Crystal & Method & Valence offset (film less substrate) [eV] & Conduction offset (film less substrate) [eV] \\
\hline
WSe2(0001) (P63/mmc)/RbGeI3(110) (Pm-3m) heterojunction & r2SCAN+rVV10 with HSE06 band edges & -0.255 & 0.803 \\
HgCdTe2(100) (P-4m2) [zincblende (110)]/CdSe(10-10) (P63mc) heterojunction & r2SCAN+rVV10 with HSE06 band edges & 0.73 & -0.30 \\